r2SCAN with HSE06 band edges run on Tb₃CuSiSe₇ (space group #173), Zr substitutional on Tb (ZrTb) finished: zero-phonon line energy E_ZPL for capture of a hole by the defect with charge 0 = 1.63 eV, Franck–Condon shift for hole capture at charge 0 = 0.24 eV, average phonon energy for hole capture in charge state 0 = 20 meV, lower-bound Huang-Rhys factor for capture of a hole by the defect with charge 0 = 11.9, classical hole capture barrier (q = 0) = 2.01 eV, emission maximum assuming radiative hole capture by a center of charge 0 = 1.39 eV
r2SCAN with HSE06 band edges run on α-quartz SiO2 (space group P3221), Pt on Si's site finished: ZPL (e⁻ capture at q = 0) = 4.08 eV, lattice relaxation energy for electron capture by the 0 charge state = 1.06 eV, mean phonon energy of the q → q − 1 electron-capture transition with q = 0 = 88 meV, HR factor S, lower limit (e⁻ capture, charge state 0) = 12.0, configuration-coordinate crossing-point barrier for electron capture by the 0 charge state = 2.15 eV, PL peak position for radiative electron capture by the 0 charge state = 3.02 eV
r2SCAN+rVV10 with HSE06 band edges run on SrThBr₆ (space group #51), interstitial Sr (Srᵢ) (remark: further charges may be stable) finished: zero-phonon line energy E_ZPL for capture of a hole by the defect with charge +1 = 3.04 eV, Franck–Condon shift for hole capture at charge +1 = 0.58 eV, average phonon energy for hole capture in charge state +1 = 17 meV, lower-bound Huang-Rhys factor for capture of a hole by the defect with charge +1 = 33.7, classical hole capture barrier (q = +1) = 2.57 eV, emission maximum assuming radiative hole capture by a center of charge +1 = 2.45 eV
r2SCAN with HSE06 band edges run on Ti2Ni2AlBi (space group I-42d), O on Bi's site finished: zero-phonon line energy E_ZPL for capture of a hole by the defect with charge 0 = 0.43 eV, Franck–Condon shift for hole capture at charge 0 = 0.09 eV, emission maximum assuming radiative hole capture by a center of charge 0 = 0.35 eV, spectral width of the emission at T = 300 K (h⁺ capture, initial q = 0) = 0.16 eV
r2SCAN with HSE06 band edges run on fergusonite LuNbO₄ (space group #15), Nb-on-Lu antisite defect (NbLu) (remark: further charges may be stable) finished: zero-phonon line energy E_ZPL for capture of a hole by the defect with charge +1 = 3.24 eV, Franck–Condon shift for hole capture at charge +1 = 0.82 eV, average phonon energy for hole capture in charge state +1 = 74 meV, lower-bound Huang-Rhys factor for capture of a hole by the defect with charge +1 = 11.1, classical hole capture barrier (q = +1) = 1.78 eV, emission maximum assuming radiative hole capture by a center of charge +1 = 2.42 eV
r2SCAN with HSE06 band edges run on CdGeN₂ (space group #122), N-on-Ge antisite defect (NGe) finished: zero-phonon line energy E_ZPL for capture of a hole by the defect with charge 0 = 1.73 eV, Franck–Condon shift for hole capture at charge 0 = 0.29 eV, average phonon energy for hole capture in charge state 0 = 80 meV, classical hole capture barrier (q = 0) = 1.79 eV, emission maximum assuming radiative hole capture by a center of charge 0 = 1.44 eV, spectral width of the emission at T = 300 K (h⁺ capture, initial q = 0) = 0.37 eV
r2SCAN with HSE06 band edges run on Li₄UO₅ (space group #87), F substitutional on O (FO), Wyckoff position 8h (0.09, 0.71, 0) finished: zero-phonon line energy E_ZPL for capture of a hole by the defect with charge 0 = 2.54 eV, Franck–Condon shift for hole capture at charge 0 = 0.84 eV, average phonon energy for hole capture in charge state 0 = 86 meV, lower-bound Huang-Rhys factor for capture of a hole by the defect with charge 0 = 9.8, classical hole capture barrier (q = 0) = 0.85 eV, emission maximum assuming radiative hole capture by a center of charge 0 = 1.70 eV
r2SCAN+rVV10 with HSE06 band edges run on CuHgSeBr (space group Pmma), interstitial H finished: zero-phonon line energy E_ZPL for capture of a hole by the defect with charge -1 = 1.26 eV, Franck–Condon shift for hole capture at charge -1 = 0.22 eV, average phonon energy for hole capture in charge state -1 = 21 meV, lower-bound Huang-Rhys factor for capture of a hole by the defect with charge -1 = 10.4, classical hole capture barrier (q = -1) = 1.21 eV, emission maximum assuming radiative hole capture by a center of charge -1 = 1.04 eV
r2SCAN with HSE06 band edges run on SrGa₂O₄ (space group #4), N substitutional on O (NO), position 2a, x/a = 0.43, y/b = 0.17, z/c = 0.26 finished: zero-phonon line energy E_ZPL for capture of a hole by the defect with charge -1 = 2.70 eV, Franck–Condon shift for hole capture at charge -1 = 0.98 eV, average phonon energy for hole capture in charge state -1 = 49 meV, lower-bound Huang-Rhys factor for capture of a hole by the defect with charge -1 = 19.9, classical hole capture barrier (q = -1) = 0.76 eV, emission maximum assuming radiative hole capture by a center of charge -1 = 1.73 eV
hybrid DFT (HSE06) run on stannite-type Cu₂ZnSiTe₄, missing Te atom (VTe) finished: zero-phonon line energy E_ZPL for capture of a hole by the defect with charge -1 = 0.92 eV, Franck–Condon shift for hole capture at charge -1 = 0.58 eV
r2SCAN with HSE06 band edges run on Ti₃O₃N₂ (space group #63), missing Ti atom (VTi), Wyckoff position 4c at (0, 0.2, 0.25) (remark: further charges may be stable) finished: zero-phonon line energy E_ZPL for capture of a hole by the defect with charge 0 = 1.60 eV, Franck–Condon shift for hole capture at charge 0 = 0.93 eV, average phonon energy for hole capture in charge state 0 = 69 meV, lower-bound Huang-Rhys factor for capture of a hole by the defect with charge 0 = 13.5, classical hole capture barrier (q = 0) = 0.12 eV, emission maximum assuming radiative hole capture by a center of charge 0 = 0.67 eV